Simulation summary

Q: What does DFT-r2SCAN give for tetragonal intermetallic ScMn₂Ga₅ in I4/mmm?
A: The nearest-neighbour Mn–Ga distance is 2.60 Å and the nearest-neighbour Sc–Ga distance is 2.81 Å.

Q: What does r2SCAN+rVV10 give for K2Mg2SbAs in P4mm?
A: The nearest-neighbour Mg–As distance is 2.75 Å, the nearest-neighbour Mg–Sb distance is 2.87 Å, the nearest-neighbour K–As distance is 3.53 Å and the nearest-neighbour K–Sb distance is 3.54 Å.

Q: What does DFT-r2SCAN give for monoclinic RbPbSbO₄ in P2₁/m?
A: The nearest-neighbour Sb–O distance is 1.86 Å, the nearest-neighbour Pb–O distance is 2.25 Å and the nearest-neighbour Rb–O distance is 2.75 Å.

Task: estimate the DFT-r2SCAN result for orthorhombic intermetallic PtAuIn in Pmc2₁.
Answer: nearest-neighbour Pt–In distance 2.73 Å and nearest-neighbour Pt–Au distance 2.75 Å

Q: What does r2SCAN+rVV10 give for Cs2KGdBr6 in Fm-3m?
A: The nearest-neighbour Gd–Br distance is 2.79 Å, the nearest-neighbour K–Br distance is 3.05 Å and the nearest-neighbour Cs–Br distance is 4.14 Å.

Q: What does DFT-r2SCAN give for rhombohedral lutetium bismuth oxide LuBiO₂ in R3̄m?
A: The nearest-neighbour Lu–O distance is 2.24 Å and the nearest-neighbour Bi–O distance is 2.39 Å.

Q: What does r2SCAN+U give for trigonal rubidium sodium molybdenum fluoride RbNaMoF₆ in P3̄1c?
A: The nearest-neighbour Mo–F distance is 1.97 Å, the nearest-neighbour Na–F distance is 2.31 Å and the nearest-neighbour Rb–F distance is 2.81 Å.

Q: What does r2SCAN+rVV10 give for monoclinic copper aluminum telluride CuAl₅Te₈ in C2?
A: The nearest-neighbour Cu–Te distance is 2.58 Å and the nearest-neighbour Al–Te distance is 2.59 Å.